Crystal; Symmetry; Case; Method; Remark; Result
rubidium platinum carbide Rb2PtC2; P-3m1, trigonal; holes; r²SCAN with spin–orbit coupling; The undoped crystal's own electrons and holes change the coefficient by 10 μV/K or more up to 10¹⁹ per cm³ at 900 K, and the second set's often at heavier doping and lower temperature too. Those values hang on the gap, and on giving electrons and holes the same relaxation time. r2SCAN usually makes a gap too narrow. HSE06 gives these bands a gap of 1.49 eV; "thermoelectric power (TEP) at room temperature with doping of 1e+18 per cubic centimetre 687 μV/K; thermoelectric power (TEP) at room temperature with doping of 1e+19 per cubic centimetre 489 μV/K; thermoelectric power (TEP) at room temperature with doping of 1e+20 per cubic centimetre 289 μV/K; thermoelectric power (TEP) at room temperature with doping of 1e+21 per cubic centimetre 76 μV/K"
ZnBe3Se4; P-43m; -; GW (G₀W₀@r²SCAN); -; calculated band gap E_g 4.2 eV
Mg6AlSn; Amm2; -; r2SCAN; -; "nearest-neighbour Mg–Mg distance 3.06 angstrom; closest Mg–Al contact distance 3.09 angstrom; closest Mg–Sn contact distance 3.12 angstrom"
barium manganese plutonium selenide Ba2MnPuSe5; Cmc21, orthorhombic; -; r²SCAN+rVV10; -; E_f -1.8 eV per atom